{"compound": "magnesium nickel oxide Mg6NiO8", "space_group": "Fm-3m, #225", "system": "nickel-site aluminum", "method": "the study of a defect (r²SCAN, against HSE06's band edges, with one trapped carrier's self-interaction removed)", "defect's formation energy in mid-gap, under the growth that favours it [eV]": 1.42, "defect's formation energy in mid-gap on its cheapest site, under the growth that favours it [eV]": 1.42}
{"compound": "indium phosphide InP", "system": "indium-site magnesium", "method": "the study of a defect (r²SCAN+rVV10, against HSE06's band edges)", "defect's formation energy in mid-gap, under the growth that favours it [eV]": 0.52}